r²SCAN+rVV10 gives CsRb₃K₂Sb₂ (P3m1) a nearest neighbours (K–Sb) of 3.55 Å, a nearest neighbours (Rb–Sb) of 3.75 Å, a nearest neighbours (Cs–Rb) of 3.77 Å and a nearest neighbours (Rb–Rb) of 3.78 Å.
r²SCAN+U+rVV10 predicts that Na3Tl3MnCl8 (R-3m) has an energy above hull of 39 meV/atom, a density of 4.15 g/cm³ and a formation energy with spin-orbit coupling of -1.564 eV/atom.
DFT-r2SCAN predicts that La4N2S3 (Pnnm) has a shear modulus of 30.6 GPa, a Young's modulus of 78.0 GPa, a Poisson ratio of 0.28, a density of 5.25 g/cm³, a hydrostatic bulk modulus of 42.8 GPa and a universal anisotropy index of 3.0.
DFT-r2SCAN predicts that BaYPdS₃ (Cmcm) has a field gradient Vzz (Ba) of -2.00 ×10²¹ V/m², a field gradient's asymmetry (Ba) of 0.43, a quadrupole coupling size (Ba) of 11.4 MHz, a highest NQR line (Ba) of 5.88 MHz, a field gradient Vzz (Y) of 1.51 ×10²¹ V/m² and a field gradient's asymmetry (Y) of 0.87.
DFT (LDA) gives Ba₂ScNaO₄ (P4/mmm) a shear modulus (Hill average) of 24.15 GPa, a Young's modulus (Hill average) of 65.68 GPa, an elastic constant C11 of 180.5 GPa, an elastic constant C12 of 44.10 GPa and an elastic constant C13 of 30.21 GPa.
DFT-r2SCAN gives AgNO₃ (R3̄c) a lowest optical phonon at the zone centre (negative if imaginary) of -44.07 cm⁻¹.
r²SCAN+rVV10 gives Tl₂GeOS₂ (P1̄) an electrons per atom (filled shells, Tl 6s) of 1.8, a band centre from the valence band top (filled shells, Tl 6s) of -3.97 eV, an electrons per atom (filled shells, Tl 6p) of 0.7, a band centre from the valence band top (filled shells, Tl 6p) of -2.55 eV, an electrons per atom (filled shells, Ge 4s) of 0.9 and a band centre from the valence band top (filled shells, Ge 4s) of -9.13 eV.
DFT-r2SCAN gives Ta₃V₇Si₆ (P6̄2m) an electrons per atom (filled shells, Ta 5d) of 4.2, a band centre from the Fermi level (filled shells, Ta 5d) of -2.67 eV, an electrons per atom (filled shells, V 3d) of 4.0, a band centre from the Fermi level (filled shells, V 3d) of -1.98 eV, an electrons per atom (filled shells, Si 3p) of 3.0 and a band centre from the Fermi level (filled shells, Si 3p) of -3.90 eV.
r²SCAN+rVV10 with HSE06 band edges predicts that I on Se's site in Rb4Th2(P2Se6)3 (P-1) (site 2i at 0.27 0.03 0.98, in the growth that favours it most) (remark: further charges may be stable) has a formation energy with Fermi level in mid gap of 1.31 eV.
HSE06 with spin–orbit coupling predicts that n-type carriers in Sr₃MoO₆ (C2/m) has a highest power factor over relaxation time (300 K) of 15 ×10¹⁰ W/(m K² s), a highest power factor over relaxation time (600 K) of 34 ×10¹⁰ W/(m K² s) and a highest power factor over relaxation time (900 K) of 44 ×10¹⁰ W/(m K² s).
DFT-HSE06 predicts that La₁₀Ag₈LiZn (I4/mmm) has a density of states within about 0.4 eV of the Fermi level of 0.808 states/eV per atom.
DFT-r2SCAN gives Ga₃AlNP₃ (Pmm2) (remark: doubtful) a mean electron effective mass of 0.16 electron masses.
DFT-r2SCAN predicts that Ho₂Ni₁₂Ge₇ (P6̄) has a density of 9.10 g/cm³, an energy above competing phases of 9 meV/atom and a states at Fermi level of 0.44 per eV per atom.
DFT-r2SCAN predicts that PbWO₃(SeO₃) (P1̄) has an elastic constant (C44) of 27.7 GPa, an elastic constant (C55) of 16.5 GPa, an elastic constant (C66) of 27.1 GPa, an elastic constant (C14) of 0.0 GPa, an elastic constant (C15) of 4.1 GPa and an elastic constant (C16) of -3.0 GPa.
r²SCAN+U gives Li₄FePtO₆ (C2) a volume of 8.9 Å³ per atom.
DFT-HSE06 predicts that NaTlHgS₂ (C2/m) has a computed band gap of 1.59 eV.
DFT-r2SCAN predicts that CoZn₂In (P4₂/mnm) has a formation energy of 0.04 eV per atom.
MACE-MPA-0 (machine-learned potential) gives neutral arsenic on the carbon site (As_C) (next to 6 Nb) in ZrNbCAs (P3̄m1) (32-atom cell, from the pure elements) a formation energy of 1.07 eV.
DFT-r2SCAN gives Ni6Ge2B (P-62m) a reflectance (450 nm) of 48 %, a reflectance (550 nm) of 53 %, a reflectance (633 nm) of 55 % and a reflectance (650 nm) of 54 %.
r²SCAN+rVV10 gives C₆H₇N₃OS (P1̄) a bulk modulus of 19 GPa.
DFT-HSE06 gives GaWCN (P3m1) a computed band gap of 0.00 eV.
r²SCAN+rVV10 with HSE06 band edges predicts that tin substituting for arsenic (Sn_As) in CsCdAsSe₃ (P2₁/c) (in the growth that favours it most) has a formation energy with Fermi level in mid gap of 0.64 eV.
DFT-r2SCAN gives Hf₂Cr₃Fe (C2/m) a net magnetic moment of 0.42 μB per atom.
r²SCAN+rVV10 predicts that Ru₂AgP₃ (Cmc2₁) (no spin) has a density of 7.58 g/cm³, a cohesive energy of 5.04 eV/atom and a states at Fermi level of 0.203 per eV per atom.